Simulation summary

Mg3Ge2CN6 (C2/m) was studied in LDA, where its unit cell volume equals 279.7 Å³ and its number of atoms in the cell equals 24.
vanadium chromium arsenide (VCrAs2) (P4/mmm) was studied in r2SCAN, where its unit cell volume equals 68.40 Å³ and its number of atoms in the cell equals 4.
Within SevenNet-0+D3(BJ) (machine-learned potential), barium aluminum niobium oxide (Ba2AlNbO6) (Fm-3m) is found to have a unit cell volume of 516.5 Å³ and a number of atoms in the cell of 40.
TaNb2Mo3 (P2/m) was studied in r2SCAN+SOC, where its unit cell volume (Z = 1) equals 99.94 Å³ and its volume per atom equals 16.66 Å³.
Pb3Sn3SSe5 (P3m1) was studied in PBEsol, where its unit cell volume equals 322.2 Å³ and its number of atoms in the cell equals 12.
Within r2SCAN, zinc scandium selenide (ZnScSe2) (R-3m) is found to have a unit cell volume (hexagonal axes) of 246.0 Å³, a number of formula units Z of 3 and a volume per atom of 20.50 Å³.
the Y-Sc-Cu compound Y3ScCu4 (Im-3m) was studied in PET-OMat-S (machine-learned potential), where its unit cell volume equals 319.7 Å³, its number of formula units Z equals 2 and its volume per atom equals 19.98 Å³.
MnFe2Si (Fm-3m) was studied in LDA, where its unit cell volume equals 164.4 Å³ and its number of formula units Z equals 4.
Within PBEsol, Si3Ge5 (P-43m) is found to have a unit cell volume (8 atoms) of 174.4 Å³.
Within MS2, tin silicide (SnSi7) (I-42m) is found to have a unit cell volume of 344.5 Å³, a number of atoms in the cell of 16 and a volume per atom of 21.53 Å³.
Within r2SCAN, MgHgSe2 (P-4m2) is found to have a unit cell volume of 111.4 Å³, a number of formula units Z of 1 and a volume per atom of 27.84 Å³.
Within SCAN, the Y-Ta-Al compound YTaAl4 (F-43m) is found to have a unit cell volume of 421.9 Å³, a number of atoms in the cell of 24 and a volume per atom of 17.58 Å³.
PaRu2Ga (P63/mmc) was studied in r2SCAN, where its unit cell volume (Z = 2) equals 139.1 Å³.
rubidium aluminum chloride (RbAlCl4) (Pnma) was studied in r2SCAN+rVV10, where its unit cell volume (24 atoms) equals 698.6 Å³.
Within PET-OMat-S+D3(BJ) (machine-learned potential), Sc2O3 (P-3m1) is found to have a unit cell volume of 55.08 Å³, a number of atoms in the cell of 5 and a volume per atom of 11.02 Å³.
Within MACE-MPA-0 (machine-learned potential), Zr2N2O (I4/mmm) is found to have a unit cell volume of 182.8 Å³, a number of atoms in the cell of 10 and a volume per atom of 18.28 Å³.